{"compound": "hexagonal Al1 O3 Tl1", "space_group": "P6₃/mmc, #194", "system": "temperature: 300, bands: hse06, carriers: electrons, doping: 19", "method": "AMSET (r²SCAN's bands fitted to HSE06's, with spin-orbit coupling)", "electron mobility at room temperature (AMSET) [cm² V⁻¹ s⁻¹]": 305, "μ_e (AMSET, 300 K, second-best axis) [cm² V⁻¹ s⁻¹]": 302, "POP share of the total electron scattering rate at room temperature (pure crystal) [%]": 98, "polar optical phonon scattering rate of electrons in the pure crystal at room temperature [per ps]": 20.9, "μ_n from AMSET at room temperature and 10¹⁹ electrons/cm³ [cm² V⁻¹ s⁻¹]": 180, "σ (AMSET, n_e = 10¹⁹ cm⁻³, T = 300 K) [S/cm]": 288}
{"compound": "NaInSb3As", "space_group": "Pnma", "system": "temperature: 300, bands: hse06, carriers: electrons, doping: 19", "method": "AMSET without the carriers' screening of phonons (r²SCAN's bands fitted to HSE06's, with spin-orbit coupling)", "electron mobility at room temperature (AMSET) [cm² V⁻¹ s⁻¹]": 77, "μ_e (AMSET, 300 K, second-best axis) [cm² V⁻¹ s⁻¹]": 79, "POP share of the total electron scattering rate at room temperature (pure crystal) [%]": 94, "polar optical phonon scattering rate of electrons in the pure crystal at room temperature [per ps]": 49.2, "μ_n from AMSET at room temperature and 10¹⁹ electrons/cm³ [cm² V⁻¹ s⁻¹]": 60, "σ (AMSET, n_e = 10¹⁹ cm⁻³, T = 300 K) [S/cm]": 97}
{"compound": "monoclinic Cu2 S2 Si1 Te2 Zn1", "space_group": "C2, #5", "method": "AMSET without the carriers' screening of phonons (r²SCAN's bands fitted to HSE06's, with spin-orbit coupling)", "electron mobility at room temperature (AMSET) [cm² V⁻¹ s⁻¹]": 465, "n-type PF_max at room temperature calculated with AMSET [μW/(cm K²)]": 11.4, "AMSET-predicted Seebeck coefficient α at room temperature for 10¹⁹ cm⁻³ electron doping [μV/K]": -182, "ZT at optimal n-type doping (T = 300 K, assumed κ_L)": 0.25, "μ_e (AMSET, 300 K, second-best axis) [cm² V⁻¹ s⁻¹]": 470, "polar optical phonon scattering rate of electrons in the pure crystal at room temperature [per ps]": 15.0}